Computed values

crystal; symmetry; method; RI at 589 nm (polarization ⊥ c); refractive index at 589 nm for light polarized along c
silver bismuth sulphide (AgBiS2); R-3m, no. 166; r2SCAN shifted to the HSE06 gap with spin–orbit coupling; 4.95; 5.29